Simulation summary

LC-ωPBE gives Ba2GdO6Sb double perovskite (remark: other calculations of this phase find no net moment) a total magnetic moment per formula unit of 7.0 μB.